Computed values

We ran GGA-PBEsol on bcc molybdenum and found that its unit cell volume is 30.73 Å³ and its number of atoms in the cell is 2.

When lead tungsten oxide (PbW3O9) (space group No. 63) is calculated with r²SCAN, the unit cell volume is 724.4 Å³ and the number of formula units Z is 4.

When beryllium monosulfide (space group No. 160) is calculated with HSE06+D3, the unit cell volume (hexagonal axes) is 414.6 Å³ and the number of atoms in the cell is 30.

We ran r²SCAN on the Ca-Mg compound Ca5Mg (space group No. 12) and found that its unit cell volume is 473.2 Å³, its number of atoms in the cell is 12 and its volume per atom is 39.43 Å³.

We ran GGA-PBE on GePdPtSi (space group No. 26) and found that its unit cell volume is 128.2 Å³, its number of atoms in the cell is 8 and its volume per atom is 16.03 Å³.

We ran HSE on AgCl12Cs4Mn2Tl (space group No. 65) and found that its unit cell volume is 1208 Å³, its number of atoms in the cell is 40 and its volume per atom is 30.21 Å³.

We ran r²SCAN on PtSbS (space group P213) and found that its unit cell volume (Z = 4) is 243.5 Å³.

When the In-Sn compound InSn2 (space group No. 139) is calculated with vdW-DF3-opt1, the unit cell volume (Z = 2) is 162.4 Å³.

When lanthanum ruthenium silicide (LaRuSi3) (space group No. 107) is calculated with r²SCAN, the unit cell volume is 181.0 Å³ and the number of atoms in the cell is 10.

We ran r²SCAN on the Ca-Rh-Ir compound Ca4RhIr (space group No. 15) and found that its unit cell volume (Z = 4) is 624.7 Å³.

When calcium tungsten nitride (Ca2W2N5) (space group No. 12) is calculated with r²SCAN, the unit cell volume (18 atoms) is 263.6 Å³.

We ran PET-OMAD-S+D3(BJ) (machine-learned potential) on molybdenum chromium silicide (MoCr2Si6) (space group No. 21) and found that its unit cell volume (Z = 2) is 212.5 Å³.

When PdPt2Ag (space group P4/mmm) is calculated with r²SCAN, the unit cell volume (Z = 1) is 62.20 Å³.

We ran r2SCAN+rVV10 on BrClI2 (space group No. 36) and found that its unit cell volume is 615.0 Å³ and its number of formula units Z is 4.

We ran r²SCAN on the Zn-Al compound Zn7Al (space group No. 166) and found that its unit cell volume (hexagonal axes, 24 atoms) is 351.1 Å³.

When AuInSe2 (space group I-42m) is calculated with r2SCAN+rVV10, the unit cell volume is 443.4 Å³ and the number of atoms in the cell is 16.

When Cs4RhO4 (space group C2/m) is calculated with GGA-PBEsol, the unit cell volume (Z = 2) is 426.6 Å³ and the volume per atom is 23.70 Å³.

We ran r²SCAN on the Ba-Ca-Y-Pt compound BaCa2YPt (space group No. 123) and found that its unit cell volume (Z = 1) is 185.7 Å³.

When STeW (space group No. 186) is calculated with r2SCAN+rVV10, the unit cell volume (6 atoms) is 128.7 Å³.

We ran HSE06+D3 on Sb4SiSe7 (space group P-3m1) and found that its unit cell volume is 291.6 Å³, its number of atoms in the cell is 12 and its volume per atom is 24.30 Å³.

We ran r²SCAN on rhodium arsenide (Rh2As) (space group No. 225) and found that its unit cell volume (Z = 4) is 184.3 Å³ and its volume per atom is 15.36 Å³.

When radium tin oxide (RaSn2O5) (space group No. 15) is calculated with HSE, the unit cell volume (64 atoms) is 1082 Å³ and the volume per atom is 16.90 Å³.

We ran r²SCAN on CsNa2RhCl6 (space group R-3) and found that its unit cell volume (hexagonal axes) is 929.3 Å³ and its number of formula units Z is 3.

We ran optB86b-vdW on Bi2Se2Te (space group No. 8) and found that its unit cell volume (20 atoms) is 624.2 Å³.

When NdOSbZn (space group No. 129) is calculated with r²SCAN, the unit cell volume is 166.3 Å³ and the number of formula units Z is 2.

When Al2N3OTa (space group No. 71) is calculated with MACE-MPA-0 (machine-learned potential), the unit cell volume (Z = 2) is 172.8 Å³.

When the Sc-Zr-Rh compound ScZrRh6 (space group No. 123) is calculated with GGA-PBEsol, the unit cell volume (Z = 1) is 117.6 Å³.

When indium lithium oxide (InLiO) (space group No. 123) is calculated with SevenNet-l3i5 (machine-learned potential), the unit cell volume is 40.37 Å³ and the number of formula units Z is 1.

When H3NaNbO (space group No. 2) is calculated with GGA-PBE, the unit cell volume is 143.2 Å³ and the number of atoms in the cell is 12.

We ran r²SCAN on L12 Fe3Ga (space group No. 221) and found that its unit cell volume is 48.28 Å³, its number of atoms in the cell is 4 and its volume per atom is 12.07 Å³.

When zirconium aluminum silicide (ZrAl2Si) (space group No. 119) is calculated with OFR2, the unit cell volume is 130.2 Å³, the number of formula units Z is 2 and the volume per atom is 16.27 Å³.

We ran MACE-MPA-0 (machine-learned potential) on the Ti-Ta-Co-Al compound Ti2TaCo6Al3 (space group No. 25) and found that its unit cell volume (12 atoms) is 153.3 Å³.